Simulation summary

At the LDA level, platinum (Pt) shows a unit cell volume (4 atoms) of 58.80 Å³ and a volume per atom of 14.70 Å³.
According to r²SCAN+U, MnGa3O6 (space group P1) has a conventional cell volume (Z = 1) of 98.40 Å³.